SrLaCuSe3 (P21/m) by r2SCAN+rVV10 shifted to the HSE06 gap → calculated absorption onset energy minus bandgap 0.84 eV, photon energy at which the direct absorption coefficient reaches 10 μm⁻¹ 3.14 eV, direct absorption coefficient at 589 nm 0.41 per μm, ideal solar cell efficiency for a 0.5 μm thick absorber with direct absorption only 12.5 %